formula; symmetry; functional; result
Sr₄Nb₂O₉; P1̄, no. 2; r2SCAN; "elastic constant (C44) 69.5 GPa; elastic constant (C55) 58.2 GPa; elastic constant (C66) 62.7 GPa; elastic constant (C14) 7.7 GPa; elastic constant (C15) -5.0 GPa; elastic constant (C16) -16.7 GPa"
wurtzite-structured BeO(101̄0)/Rh(001) interface; -; r²SCAN+rVV10 with HSE06 band edges; electron barrier 5.58 eV
Y2Au2Sn; P4/mbm; r2SCAN; "absorption of a small sphere in water (400 to 700 nm) 17 μm²/μm³; absorption of a small sphere in water (700 to 1350 nm) 4.0 μm²/μm³"
Rb₂AgIrCl₆; P3̄m1, no. 164; HSE06; energy of formation -1.27 eV/atom